DFT results

Within HSE06, Ti2CaRaO6 in P4/mmm is found to have a net magnetic moment of 0.00 μB per formula unit. Within r²SCAN+rVV10, Ga2BaSe4 in Fddd is found to have a net magnetic moment of 0.00 μB/formula unit. Zn3O2Se in P2_1 was studied in r²SCAN+rVV10, where its net moment per formula unit equals 0.00 μB. Within r²SCAN+U, V3FeO9 in C2/c is found to have a magnetic moment per formula unit of 0.00 μB. Within PBEsol+SOC, Pb2U in Cmmm (remark: another spin order may be lower) is found to have a magnetic moment of 2.35 μB per formula unit. Within PBEsol, Al7Co5 in Amm2 (remark: another spin order may be lower) is found to have a total spin moment of 0.75 μB/formula unit. Within GAM, Ga4Co6VMn in C2/m (remark: doubtful; another spin order may be lower) is found to have a magnetic moment of 6.86 μB per formula unit. Within r2SCAN, Ru3TiO8 in Immm (remark: the magnetic order is undecided) is found to have a net magnetisation per formula unit of 0.00 μ_B. Within r²SCAN+U+rVV10, MnCaO4H3 in P-1 is found to have a net moment per formula unit of 0.00 μB. Within r2SCAN, Zr3MnRu4 in P4/mmm is found to have a total spin moment per formula unit of 0.00 μB. Within r2SCAN, Hg2Ir2B in Cmcm is found to have a magnetic moment per formula unit of 0.00 μB. SnCu3O4 in Cm was studied in r2SCAN, where its net magnetisation per formula unit equals 1.01 μ_B. Tc3Sc2Si in P6_3/mmc was studied in r2SCAN, where its magnetic moment equals 0.00 μB/formula unit. GaNaSiO4 in P6_3 was studied in r2SCAN, where its magnetic moment equals 0.00 μB per formula unit. germanium monosulfide (GeS) in P3m1 was studied in r²SCAN+rVV10, where its total magnetic moment equals 0.00 μB/formula unit. TaZr2LiN4 in P4/mmm was studied in r2SCAN, where its net moment equals 0.00 μB/formula unit.